{"formula": "ThAl3", "sg": "P63/mmc, no. 194", "xc": "r2SCAN, from the optical spectrum", "Drude plasma frequency [eV]": 4.53}
{"formula": "MgNiBi", "sg": "Pnma, no. 62", "xc": "r²SCAN", "atomic volume [Å^3/atom]": 19.9}
{"formula": "NaNCO", "sg": "R3m, no. 160", "xc": "r²SCAN", "average electron effective mass [m_e]": 0.63}
{"formula": "PbBrCl3", "sg": "C2/m", "xc": "r²SCAN", "magnetic moment per atom [μB/atom]": 0.00}